At the PBEsol level, Au2AgBi (P-6m2, hexagonal) shows a unit-cell volume (4 atoms) of 89.42 Å³.

At the r2SCAN level, Mg3MnH7 (P6_3/mmc, hexagonal) shows a unit-cell volume (Z = 2) of 190.5 Å³.

According to r2SCAN, ZrTi2O (Cmmm, orthorhombic) has a unit-cell volume of 118.5 Å³, a number of formula units Z of 2 and a volume per atom of 14.81 Å³.

According to r²SCAN+rVV10, Tb4SnSe3 (I4/mmm, tetragonal) has a unit-cell volume of 407.2 Å³ and a number of atoms in the cell of 16.

According to r²SCAN+rVV10, HgTaS2 (P-6m2, hexagonal) has a unit-cell volume of 85.88 Å³ and a number of atoms in the cell of 4.

At the r2SCAN level, CaAl2Ge2O8 (P-3, trigonal) shows a unit-cell volume of 177.7 Å³ and a number of formula units Z of 1.

According to LDA, AlSiO3 (P-31m, trigonal) has a unit-cell volume of 106.6 Å³ and a number of formula units Z of 2.

According to PET-OMAD-S (machine-learned potential), cubic KTO has a unit-cell volume (Z = 1) of 63.29 Å³.

At the GFN1-xTB (tight binding) level, AlB3As4 (P-43m) shows a unit-cell volume (Z = 1) of 121.2 Å³.

At the r2SCAN level, K3Au5Pb (Imma, orthorhombic) shows a unit-cell volume (Z = 4) of 954.0 Å³ and a volume per atom of 26.50 Å³.

According to SevenNet-0 (machine-learned potential), CaLiO2 (P4/mmm, tetragonal) has a unit-cell volume of 46.86 Å³ and a number of atoms in the cell of 4.

According to SOGGA, FeMnPtAu5 (Pmm2, orthorhombic) has a unit-cell volume of 124.4 Å³ and a number of atoms in the cell of 8.

At the r2SCAN level, γ-lithium iron(III) oxide shows a unit-cell volume of 142.1 Å³ and a number of atoms in the cell of 16.

At the r2SCAN level, Ta3Cr3C (Fd-3m, cubic) shows a unit-cell volume (112 atoms) of 1502 Å³ and a volume per atom of 13.41 Å³.

According to HSE06, Ir2CoNiAl4 (P4mm, tetragonal) has a unit-cell volume (Z = 1) of 100.9 Å³ and a volume per atom of 12.61 Å³.

According to r²SCAN+U+rVV10, MnGeF7 (P2_1, monoclinic) has a unit-cell volume of 196.7 Å³ and a number of formula units Z of 2.